DFT results

Co₅Al₄Sn (P4/mmm); DFT-r2SCAN; density of states within about 0.2 eV of the Fermi level: 0.431 states/eV per atom; shear modulus (Hill average): 104.1 GPa; Young's modulus (Hill average): 264.1 GPa; elastic constant C11: 341.9 GPa; elastic constant C12: 100.2 GPa; elastic constant C13: 132.2 GPa
Zr2TaGe6 (C222), (001) surface, 20.8 Å film; DFT-PBEsol; density of states within about 0.2 eV of the Fermi level: 0.374 states/eV per atom
BaCuBiAs (P4/nmm), (100) surface plane, 8.7 Å thin film; DFT-r2SCAN; density of states within about 0.2 eV of the Fermi level: 0.354 states/eV per atom
CaLa2Pd2 (P4/mbm), (100) surface, 11.9 Å film; r²SCAN+SOC; density of states within about 0.2 eV of the Fermi level: 0.943 states/eV per atom